DFT results

compound	symmetry	functional	result
Ce2N2Se	#164	DFT-r2SCAN	unit cell volume (Z = 1) 93.39 Å³
InSn4	#68	vdW-DF-C09	unit cell volume 569.0 Å³; number of atoms in the cell 20
HfWFe2	#123	MACE-MPA-0 (machine-learned potential)	unit cell volume 57.37 Å³; number of formula units Z 1
AgMgF6	#2	DFT-r2SCAN	unit-cell volume (Z = 1) 99.12 Å³; volume per atom 12.39 Å³
Cs2NiF5	#123	r²SCAN+U	volume of the unit cell (Z = 1) 167.0 Å³
MgCl2	R-3m	HSE06+D3	unit cell volume (hexagonal axes) 193.7 Å³; number of atoms in the cell 9
Li2PbGeSe4	#121	vdW-DF3-opt2	conventional cell volume (16 atoms) 377.2 Å³
Fr2PdF6	#225	DFT-PBEsol	unit cell volume 757.4 Å³; number of formula units Z 4
B1 lanthanum monobismuthide	-	DFT-r2SCAN	unit cell volume (Z = 4) 295.8 Å³
YInS2	R-3m	r²SCAN+rVV10	volume of the conventional unit cell (hexagonal axes) 303.6 Å³; number of atoms in the cell 12; volume per atom 25.30 Å³
CuAu3	#139	DFT-r2SCAN	cell volume (Z = 2) 129.2 Å³; volume per atom 16.15 Å³
Sr6GeN2	C2/m	DFT-r2SCAN	unit cell volume 570.1 Å³; number of formula units Z 2
TaNbAu	#46	DFT-PBEsol	volume of the unit cell (12 atoms) 215.8 Å³; volume per atom 17.98 Å³
GeSb2S2Te2	#160	DFT (LDA)	cell volume (hexagonal axes, 21 atoms) 537.9 Å³; volume per atom 25.61 Å³
BeSiAsP	Cc	DFT-r2SCAN	unit cell volume (Z = 4) 284.3 Å³
breyite (monocalcium silicate)	-	DFT-r2SCAN	volume of the conventional unit cell 375.9 Å³; number of atoms in the cell 30; volume per atom 12.53 Å³